First-principles data

DFT (r2SCAN) predicts that GeTa2O6 (Cc, monoclinic) has an electron DOS mass m_de of 8.2 m_0, an effective density of states at the conduction band edge at 300 K of 5.9e+20 cm^-3, a gap to the next-higher conduction band of 0.11 eV, a hole effective mass m_p* of 2.4 m_0, a m_h* (DOS) of 4.3 m_0 and a valence band effective density of states N_v at 300 K of 2.3e+20 cm^-3.
DFT (r2SCAN) predicts that Ca2HfS4 (Pbam, orthorhombic) has an electron DOS mass m_de of 0.98 m_0, an effective density of states at the conduction band edge at 300 K of 2.5e+19 cm^-3, a gap to the next-higher conduction band of 0.00 eV, a hole effective mass m_p* of 0.99 m_0, a m_h* (DOS) of 1.0 m_0 and a valence band effective density of states N_v at 300 K of 2.5e+19 cm^-3.
r2SCAN+rVV10 predicts that W2MoTe2Se4 (P3m1, trigonal) has an electron DOS mass m_de of 1.6 m_0, an effective density of states at the conduction band edge at 300 K of 4.9e+19 cm^-3, a gap to the next-higher conduction band of 0.25 eV, a hole effective mass m_p* of 0.88 m_0, a m_h* (DOS) of 1.7 m_0 and a valence band effective density of states N_v at 300 K of 5.5e+19 cm^-3.
r2SCAN+rVV10 gives KTl2CuCl5 (Ibam) an electron DOS mass m_de of 8.5 m_0, an effective density of states at the conduction band edge at 300 K of 6.2e+20 cm^-3, a separation between the lowest conduction band and the next one of the same spin of 3.43 eV, a hole effective mass m_p* of 1.2 m_0, a m_h* (DOS) of 2.1 m_0 and a valence band effective density of states N_v at 300 K of 7.5e+19 cm^-3.
r2SCAN+rVV10 gives C9H9CuNO2S (P-1, triclinic) an electron DOS mass m_de of 14 m_0, an effective density of states at the conduction band edge at 300 K of 1.4e+21 cm^-3, a separation between the lowest conduction band and the next one of the same spin of 0.01 eV, a hole effective mass m_p* of 19 m_0, a m_h* (DOS) of 12 m_0 and a valence band effective density of states N_v at 300 K of 9.8e+20 cm^-3.
DFT (r2SCAN) gives CsTlPbF4 (I4mm, tetragonal) an electron DOS mass m_de of 3.4 m_0, an effective density of states at the conduction band edge at 300 K of 1.5e+20 cm^-3, a gap to the next-higher conduction band of 0.19 eV, a hole effective mass m_p* of 0.70 m_0, a m_h* (DOS) of 1.9 m_0 and a valence band effective density of states N_v at 300 K of 6.7e+19 cm^-3.
r2SCAN+rVV10 gives SrZnAsI (R-3m, rhombohedral) an electron DOS mass m_de of 0.42 m_0, an effective density of states at the conduction band edge at 300 K of 6.7e+18 cm^-3, a gap to the next-higher conduction band of 1.00 eV, a hole effective mass m_p* of 0.81 m_0, a m_h* (DOS) of 1.8 m_0 and a valence band effective density of states N_v at 300 K of 6.3e+19 cm^-3.
DFT (r2SCAN) gives Li2HfZrRh2Ge2 (P-4m2, tetragonal) an electron DOS mass m_de of 2.9 m_0, an effective density of states at the conduction band edge at 300 K of 1.2e+20 cm^-3, a gap to the next-higher conduction band of 0.00 eV, a hole effective mass m_p* of 0.98 m_0, a m_h* (DOS) of 3.4 m_0 and a valence band effective density of states N_v at 300 K of 1.6e+20 cm^-3.